Ca2Au3Zn4Ge in P-4m2 | r²SCAN | Ge quadrupolar coupling constant C_Q (absolute value): 44.2 MHz | highest NQR transition frequency for Ge: 7.37 MHz
C12H12N10O10S2Zn in P-1 | r2SCAN+rVV10 | S quadrupolar coupling constant C_Q (absolute value): 12.6 MHz | highest NQR transition frequency for S: 6.51 MHz